Simulation summary

| Formula | Symmetry | Theory | Remark | Energy of mixing from CsMgAuS2 and CsMgAuSe2 in the Cmme structure [meV/atom] |
|---|---|---|---|---|
| monoclinic Au₂Cs₂Mg₂S₃Se | Cm, No. 8 | PBE0 | doubtful: it includes the strain energy of another functional's geometry | 1.441 |